NaTlBr2F2 (R-3m) by r2SCAN => magnetic moment 0.00 μB/formula unit